DFT results

Within r2SCAN, against HSE06's band edges, the Ge$_{Se}$ defect in chalcopyrite CuBSe$_2$ is found to have an acceptor level above the VBM of 1.14 eV and an ionization energy of the deepest defect level, measured from the nearer band edge of 1.14 eV.

Within MACE-MPA-0 (machine-learned potential), NaYSSe in R3m is found to have a single-crystal elastic constant C44 of 17.62 GPa, an isotropic Poisson ratio (VRH) of 0.236, a longitudinal sound velocity v$_l$ (polycrystalline) of 4.322 km/s, an isotropic aggregate V$_S$ of 2.540 km/s and a Θ$_D$ (elastic) of 287.7 K.

Within r2SCAN+SOC, holes in Ag$_2$CdI$_4$ in I-42m is found to have a thermoelectric power at 600 K and a carrier density of 1e+18 cm⁻³ of 632 μV K⁻¹, a thermoelectric power at 600 K and a carrier density of 1e+19 cm⁻³ of 435 μV K⁻¹, a thermoelectric power at 600 K and a carrier density of 1e+20 cm⁻³ of 247 μV K⁻¹ and a thermoelectric power at 600 K and a carrier density of 1e+21 cm⁻³ of 94 μV K⁻¹.

Within DFT (r2SCAN), La$_3$RuPt$_2$Sn$_3$ in P-62m is found to have a V/N of 23.6 Å³/atom.

Within r2SCAN+U, BaSr$_7$Co$_2$Fe$_6$O$_{24}$ in Amm2 is found to have a nearest-neighbour Fe–O distance of 1.88 Å, a nearest-neighbour Co–O distance of 1.91 Å, a nearest-neighbour Sr–O distance of 2.68 Å and a nearest-neighbour Ba–O distance of 2.77 Å.

CsLiIn2Br8 in R32 was studied in r2SCAN+rVV10, where its hull distance equals 62 meV atom⁻¹, its energy of cohesion equals 2.90 eV/atom and its density equals 4.15 g/cm³.

Zr$_3$As$_2$P in P-3m1 was studied in DFT (r2SCAN), where its wavelength of the dip in reflectivity equals 610 nm and its reflectivity at the dip equals 39 %.

Within DFT (LDA), RbZrBr$_3$ in P6$_3$/mmc is found to have a V/N of 28.6 Å³/atom.

InRhF$_6$ in R-3 was studied in DFT (r2SCAN), where its vibrational free energy F$_{vib}$ at T = 50 K equals 55 meV atom⁻¹, its vibrational free energy F$_{vib}$ at T = 100 K equals 53 meV atom⁻¹, its vibrational free energy F$_{vib}$ at T = 200 K equals 41 meV atom⁻¹, its vibrational free energy F$_{vib}$ at T = 298 K equals 21 meV atom⁻¹, its vibrational free energy F$_{vib}$ at T = 600 K equals -78 meV atom⁻¹ and its vibrational free energy F$_{vib}$ at T = 1000 K equals -267 meV atom⁻¹.

Within ensemble Monte Carlo (on r2SCAN's valleys corrected by HSE06, with an input set by hand), ZnGeAsP in Cc (bands: hse06, direction: fastest, kelvin: 300, field: 100, length: 50, height: 0.225) (remark: with an input chosen by hand) is found to have a Monte Carlo electron mobility along the field of 2200 cm²/(V s).

Within r2SCAN+rVV10, SiSeS in P21/c (at 300 K) is found to have a 50% quantile of the κ$_L$-weighted phonon frequency distribution for a 100 nm grain size of 52 cm^-1 and a 90% quantile of the κ$_L$-weighted phonon frequency distribution for a 100 nm grain size of 203 cm^-1.

The H$_{i}$ defect in Cd$_5$TeS$_4$ in I-4m2 was studied in hybrid DFT (HSE06), where its E(+/0) - E$_{VBM}$ equals 1.36 eV and its donor ionization energy (+/0) equals 0.02 eV.

Hf$_3$GeO$_8$ in I-42m was studied in an optimally tuned hybrid (PBE-based, with a spin-orbit correction), where its computed difference between the minimum direct gap and the fundamental gap with the optimally tuned hybrid functional equals 0.13 eV.

SnP3O9 in P312 was studied in DFT (r2SCAN), where its formation enthalpy equals -2.14 eV/atom.

Within HSE06+SOC, TiS2 in P63mc is found to have an undoped electrical conductivity over relaxation time along the a axis at 600 K of 0.039 ×10¹⁸ per Ω m s, an undoped electrical conductivity over relaxation time along the a axis at 900 K of 0.61 ×10¹⁸ per Ω m s and an undoped electrical conductivity over relaxation time along the c axis at 600 K of 0.0015 ×10¹⁸ per Ω m s.

Within hybrid DFT (HSE06), Tl$_2$MgPu$_3$O$_{12}$ in C2/m is found to have a computed bandgap energy of 2.56 eV.

BaSnS$_3$ in Pnma (at 600 K) was studied in r2SCAN+rVV10, where its 50% quantile of the κ$_L$-weighted phonon frequency distribution for a 100 nm grain size equals 49 cm^-1 and its 90% quantile of the κ$_L$-weighted phonon frequency distribution for a 100 nm grain size equals 116 cm^-1.

Within r2SCAN+rVV10, Mg$_3$MnTe$_4$ in P-4m2 is found to have a VB1–VB2 splitting in the spin channel of the VBM of 0.00 eV.

Within DFT (r2SCAN), Zr$_2$Pd$_4$Pt in C2/m is found to have a DOS(E$_F$) of 0.34 per eV per atom.

The (201) surface of SrCr2O4 in Pmmn (ending in Sr (out of SrO8) over 8 O (out of SrO8) and Sr2Cr8) was studied in r2SCAN+U, where its surface energy γ equals 1.36 J m⁻².

Sn$_4$SSe$_7$ in P3m1 (on the lattice of Pt4SSe7) was studied in rVV10, where its lowest q = 0 optical phonon frequency ν$_{opt}$ (minus sign if imaginary) equals 33.72 cm^-1.

Within r2SCAN+U, CePuO$_4$ in R-3m is found to have a magnetic moment of 0.67 μB per atom.

Within DFT (r2SCAN), Ca$_2$Mn$_2$As$_2$N in I4/mmm is found to have an occupation n_2p per N atom of 4.5 and an E$_F$-referenced center of mass of the occupied N 2p partial DOS of -3.88 eV.

Within DFT (r2SCAN), CeDyS$_3$ in Pnma is found to have an elastic constant C$_{11}$ of 109 GPa, an elastic constant C$_{12}$ of 57.0 GPa, an elastic constant C$_{13}$ of 62.2 GPa, an elastic constant C$_{22}$ of 153 GPa, an elastic constant C$_{23}$ of 51.0 GPa and an elastic constant C$_{33}$ of 109 GPa.